Computed values

Crystal, Space group, Functional, Result
tetragonal Ac2GeMoO8, "I-4, no. 82", r2SCAN, shortest Mo–O distance 1.77 Å; shortest Ge–O distance 1.78 Å; shortest Ac–O distance 2.59 Å
monoclinic Ag2CdSiTe2Se2, "C2, no. 5", r2SCAN+rVV10, shortest Si–Se distance 2.29 Å; shortest Si–Te distance 2.53 Å; shortest Ag–Se distance 2.61 Å; shortest Cd–Se distance 2.71 Å
Rb2CuAuF6, I4/mmm, r2SCAN, shortest Cu–F distance 1.86 Å; shortest Au–F distance 2.11 Å; shortest Rb–F distance 3.00 Å
Ho3ReB7, Cmcm, r2SCAN, NN B–B separation 1.76 Å; shortest Re–B distance 2.33 Å; shortest Ho–B distance 2.63 Å
cubic Ca6NpO8, "Fm-3m, no. 225", r2SCAN+U, shortest Np–O distance 2.23 Å; shortest Ca–O distance 2.42 Å
Al2Si2O7, C2/c, r2SCAN, shortest Si–O distance 1.59 Å; shortest Al–O distance 1.74 Å
monoclinic ZrCu3Ge2, "C2/m, no. 12", r2SCAN, shortest Cu–Ge distance 2.32 Å; shortest Zr–Ge distance 2.80 Å
orthorhombic BaEuSi, "Pnma, no. 62", r2SCAN, shortest Eu–Si distance 3.14 Å; shortest Ba–Si distance 3.40 Å